Computed values

Formula & Space group & Method & Remark & Result \\
\hline
Fe3Co10Pt intermetallic & P3m1 & DFT (PBEsol) & another spin order may be lower & magnetic moment per formula unit 23.24 μB \\
Mn4Ni4BiSb3 & P-43m & TM & another spin order may be lower & net moment per formula unit 16.00 μB \\
β-V2Cu3O8 & - & DFT (r2SCAN) & - & total magnetic moment 0.00 μB per formula unit \\
MnFe8Pt3Pd4 intermetallic & P4mm & TM & another spin order may be lower & total magnetic moment per formula unit 28.67 μB \\
antifluorite Rh2P & - & DFT (PBE) & - & magnetic moment per formula unit 0.00 μB \\
AuMn4GeC2 & P-6m2 & DFT (r2SCAN) & - & net moment 0.00 μB/formula unit \\
potassium sodium silver chloride KNaAg2Cl4 & Cmmm & DFT (r2SCAN) & - & magnetic moment 0.00 μB per formula unit \\
V8TaSn2GdO28 & Pc & DFT (r2SCAN) & the magnetic order is undecided & magnetic moment 7.00 μB per formula unit \\
AgCr3O8 & C2/m & DFT (r2SCAN) & - & magnetic moment 0.00 μB/formula unit \\
rubidium mercury palladium fluoride Rb2HgPdF6 & Fm-3m & DFT (r2SCAN) & - & total magnetic moment 0.00 μB per formula unit \\
chromium molybdenum oxide CrMoO6 & Pm & r2SCAN+U & - & net moment 0.00 μB/formula unit \\
gadolinium gallium oxide Gd3GaO6 & Cm & DFT (r2SCAN) & another spin order may be lower & total magnetic moment 21.0 μB per formula unit \\
Zr3Fe2Rh & P4/mmm & DFT (r2SCAN) & - & total magnetic moment per formula unit 1.23 μB \\
ZnCsSi3As5 & P2221 & HSE06+D3 & - & magnetic moment 0.00 μB/formula unit \\
yttrium boride YB4 & P4/mbm & DFT (r2SCAN) & - & magnetic moment 0.00 μB/formula unit \\
Co2FeGa intermetallic & Fm-3m & revPBE & - & magnetic moment 5.0 μB per formula unit \\
CdSiO3 & R-3 & hybrid DFT (HSE06) & - & magnetic moment 0.00 μB per formula unit \\
cesium nickel oxide Cs4Ni2O5 & C2/c & DFT (r2SCAN) & - & net moment 0.00 μB/formula unit \\
beryllium chromium oxide BeCr3O6 & P21 & r2SCAN+U & - & total magnetic moment 8.0 μB per formula unit \\
lanthanum scandium tantalum nitride LaScTa2N5 & Cmcm & DFT (PBE) & - & magnetic moment per formula unit 0.00 μB \\
sodium nickel protactinium telluride NaNiPaTe3 & P21/m & r2SCAN+rVV10 & - & magnetic moment 0.09 μB/formula unit \\
potassium manganese oxide KMn3O6 & C2/m & DFT (PBEsol) & other calculations of this phase find no net moment & net moment per formula unit 8.0 μB \\
Ba2PbInO6 & Fm-3m & r2SCAN+rVV10 & the magnetic order is undecided & net moment 0.96 μB/formula unit \\
MnLaAsO & R-3m & r2SCAN+rVV10 & - & net moment 0.00 μB/formula unit \\
PdPt3Pb4 intermetallic & P21/m & DFT (r2SCAN) & - & magnetic moment per formula unit 0.00 μB \\
enargite Cu3AsS4 & - & DFT (r2SCAN) & - & magnetic moment 0.00 μB/formula unit \\
CuMoTeO6 & P-421m & r2SCAN+U+rVV10 & - & total magnetic moment 1.00 μB/formula unit \\
VHf2S2Se3Te & Cm & vdW-DF-cx & another spin order may be lower & magnetic moment 1.27 μB per formula unit \\
Ti5Ba6GeO18 & Amm2 & r2SCAN+rVV10 & - & total magnetic moment 0.00 μB/formula unit \\
Ba12Mg3Ir2 intermetallic & Immm & DFT (r2SCAN) & - & net magnetic moment 3.22 μB/formula unit \\
CsAsO2 & C2/c & r2SCAN+rVV10 & - & net moment 0.00 μB/formula unit \\
Ni5AuB4 & C2/m & DFT (PBEsol) & - & total magnetic moment 0.00 μB/formula unit \\